When holes in ZnAlPSe [R3m] is calculated with HSE06+SOC, the maximum PF/τ at room temperature is 12 ×10¹⁰ W/(m K² s), the maximum PF/τ at 600 K is 41 ×10¹⁰ W/(m K² s) and the maximum PF/τ at 900 K is 76 ×10¹⁰ W/(m K² s).
When calcium ferrite-type CaAl2O4 [Pnma] is calculated with r2SCAN, the lowest zone-center optical phonon frequency (negative if imaginary) is 146.7 1/cm, the relative permittivity εr (electronic contribution, averaged over directions) is 3.336 and the isotropically averaged refractive index n(λ → ∞) is 1.827. In the lab, CaAl2O4 (P21/c) shows a refractive index of 1.643 (at 589 nm, single value).
When Ga2SnGeS6 [Fdd2, orthorhombic] is calculated with HSE06, the calculated smallest valence-to-conduction band separation at the same k-point is 2.08 eV.
We ran PET-MAD-S 1.6 (machine-learned potential) on HgGa4P4Se [R3m, rhombohedral] (+0.75% biaxial strain in the (0001) plane) and found that its lowest zone-center optical phonon frequency (negative if imaginary) is 24.98 1/cm.
When AsSBr [P-1, triclinic] (at 6 GPa) is calculated with rVV10 (remark: without LO-TO splitting), the highest-frequency Γ mode without LO–TO splitting is 326 1/cm.
When a random alloy of SrZr0.375Sn0.625O3 [I4/mcm] is calculated with r2SCAN (remark: The cell didn't keep the structure that is given, since the atoms of one kind of site moved 0.33 Å together, so its values are those of a distorted form), the average volume per atom is 13.5 A^3/atom.
We ran r2SCAN on Y3Ag2In4 [C2/m, monoclinic] and found that its single-crystal elastic constant C46 is -1.7 GPa.
When Mg2HgZnS4 (11-20) [P3m1, trigonal] (4.0 Å film) is calculated with HSEsol, the E_vac − E_CBM is 3.42 eV.